| formula | space group | functional | result |
|---|---|---|---|
| tetragonal ScRhBi2 | P4/nmm, #129 | DFT-r2SCAN | average Bader charge of Sc 1.55 e; average Bader charge of Rh -0.92 e; average Bader charge of Bi -0.31 e |
| cubic Ga3Ge | Pm-3m, #221 | DFT-r2SCAN | average Bader charge of Ga 0.08 e; average Bader charge of Ge -0.23 e |
| orthorhombic FrV2S4 | Pnnm, #58 | DFT-r2SCAN | average Bader charge of Fr 0.83 e; average Bader charge of V 1.51 e; average Bader charge of S -0.96 e |
| Pd8AuSe2 | Cm | DFT-r2SCAN | average Bader charge of Pd 0.03 e; average Bader charge of Au -0.20 e; average Bader charge of Se -0.04 e |